Simulation summary

| Crystal | Symmetry | Functional | Result |
|---|---|---|---|
| PbCd(SeO3)2 | R-3 | r2SCAN shifted to the HSE06 gap | refractive index at long wavelengths 2.04; electronic permittivity 4.14; refractive index at 589 nm 2.09; birefringence at long wavelengths 0.125; birefringence at 589 nm 0.129; Abbe number 25 |
| TlS2O6F2 | P-3 | r2SCAN+rVV10 shifted to the HSE06 gap | refractive index at long wavelengths 1.72; electronic permittivity 2.98; refractive index at 589 nm 1.80; birefringence at long wavelengths 0.076; birefringence at 589 nm 0.181; onset of direct absorption at 1 per μm 1.39 eV |
| CsRb2BO3 | Pmmn | r2SCAN shifted to the HSE06 gap | refractive index at long wavelengths 1.65; electronic permittivity 2.74; refractive index at 589 nm 1.68; birefringence at long wavelengths 0.051; birefringence at 589 nm 0.058; Abbe number 42 |
| FrPH2 | Pmmn | r2SCAN+rVV10 shifted to the HSE06 gap | refractive index at long wavelengths 1.82; electronic permittivity 3.31; refractive index at 589 nm 1.91; birefringence at long wavelengths 0.114; birefringence at 589 nm 0.195; onset of direct absorption at 1 per μm 2.62 eV |
| LaCuSnTeSe2 | Cmcm | r2SCAN+rVV10 shifted to the HSE06 gap | refractive index at long wavelengths 3.29; electronic permittivity 10.8; refractive index at 589 nm 4.32; birefringence at long wavelengths 0.427; birefringence at 589 nm 1.024; onset of direct absorption at 1 per μm 1.94 eV |
| Ac(BH4)3 | Fm-3c | r2SCAN shifted to the HSE06 gap | refractive index at long wavelengths 1.52; electronic permittivity 2.31; refractive index at 589 nm 1.54; Abbe number 41; onset of direct absorption at 1 per μm 6.56 eV; calculated onset above band gap 0.00 eV |
| Pd2MoO6 | P4_2/mnm | r2SCAN shifted to the HSE06 gap | refractive index at long wavelengths 4.95; electronic permittivity 24.5; refractive index at 589 nm 1.50; birefringence at long wavelengths 0.204; birefringence at 589 nm 0.332; onset of direct absorption at 1 per μm 1.12 eV |
| NaInThCl6 | P-31c | r2SCAN+rVV10 shifted to the HSE06 gap | refractive index at long wavelengths 1.77; electronic permittivity 3.13; refractive index at 589 nm 1.81; birefringence at long wavelengths 0.007; birefringence at 589 nm 0.005; Abbe number 26 |
| Al2Ge2O7 | C2/m | r2SCAN shifted to the HSE06 gap | refractive index at long wavelengths 1.74; electronic permittivity 3.01; refractive index at 589 nm 1.75; birefringence at long wavelengths 0.033; birefringence at 589 nm 0.035; Abbe number 63 |
| KV3O7 | C2/m | r2SCAN+U shifted to the HSE06 gap | refractive index at long wavelengths 2.19; electronic permittivity 4.80; refractive index at 589 nm 2.42; birefringence at long wavelengths 0.267; birefringence at 589 nm 0.561; onset of direct absorption at 1 per μm 2.31 eV |
| LiPb2BiO4 | Pmmn | r2SCAN+rVV10 shifted to the HSE06 gap | refractive index at long wavelengths 2.22; electronic permittivity 4.91; refractive index at 589 nm 2.34; birefringence at long wavelengths 0.055; birefringence at 589 nm 0.050; onset of direct absorption at 1 per μm 2.96 eV |
| Ba3PuZr2O9 | P-3m1 | r2SCAN shifted to the HSE06 gap | refractive index at long wavelengths 1.97; electronic permittivity 3.87; refractive index at 589 nm 2.00; birefringence at long wavelengths 0.020; birefringence at 589 nm 0.023; Abbe number 44 |